Calculated properties

## tetragonal Cd2AuGaTe4 in No. 121, temperature: 300, bands: hse06, carriers: electrons, doping: 19
AMSET without the carriers' screening of phonons (r2SCAN's bands fitted to HSE06's, with spin-orbit coupling) results
μ_e (AMSET, 300 K): 1440 cm²/Vs
AMSET electron mobility along the second-best axis at 300 K: 1374 cm²/Vs
fraction of electron scattering due to polar phonons in the pure crystal at 300 K: 97 %
polar optical phonon scattering rate of electrons in the pure crystal at 300 K: 16.0 per ps
AMSET-calculated mobility at 300 K for an electron concentration of 10¹⁹ cm⁻³: 615 cm²/Vs
electrical conductivity at an electron concentration of 10¹⁹ cm⁻³ and 300 K (AMSET): 985 S/cm

## rhombohedral Ba2PI in No. 166, temperature: 300, carriers: electrons, doping: 19
AMSET in r2SCAN with spin-orbit coupling results
μ_e (AMSET, 300 K): 20 cm²/Vs
AMSET-predicted Seebeck coefficient α at 300 K for 10¹⁹ cm⁻³ electron doping: -308 μV/K
peak n-type thermoelectric power factor S²σ at 300 K from AMSET: 20.7 μW/(cm K²)